Compound & Symmetry & Method & Result \\
\hline
V$_3$Mo$_3$Al$_2$ & R32, rhombohedral & r2SCAN & average Bader volume of V 11.7 Å3; average Bader volume of Mo 19.5 Å3; average Bader volume of Al 10.8 Å3 \\
Pd$_5$PbSi & P4/mmm, tetragonal & r2SCAN & average Bader volume of Pd 17.0 Å3; average Bader volume of Pb 18.0 Å3; average Bader volume of Si 10.1 Å3 \\
Y$_3$Zn$_7$Ga$_4$ & C2/m, monoclinic & r2SCAN & average Bader volume of Y 15.9 Å3; average Bader volume of Zn 17.1 Å3; average Bader volume of Ga 20.1 Å3 \\
La$_2$IrZn$_3$ & Cm, monoclinic & r2SCAN & average Bader volume of La 22.5 Å3; average Bader volume of Ir 26.9 Å3; average Bader volume of Zn 19.0 Å3 \\
DyPtSb & F-43m & r2SCAN & average Bader volume of Dy 16.6 Å3; average Bader volume of Pt 26.0 Å3; average Bader volume of Sb 28.3 Å3 \\
YSc$_3$Ag$_4$ & P4/mmm, tetragonal & r2SCAN & average Bader volume of Y 17.1 Å3; average Bader volume of Sc 12.2 Å3; average Bader volume of Ag 28.3 Å3 \\
Pb2(IO3)(PO4) & P21/c & r2SCAN & average Bader volume of Pb 21.7 Å3; average Bader volume of P 2.8 Å3; average Bader volume of I 15.3 Å3; average Bader volume of O 14.9 Å3 \\
LiAc2NbO6 & P21/c & r2SCAN & average Bader volume of Li 3.1 Å3; average Bader volume of Ac 20.6 Å3; average Bader volume of Nb 8.6 Å3; average Bader volume of O 13.6 Å3 \\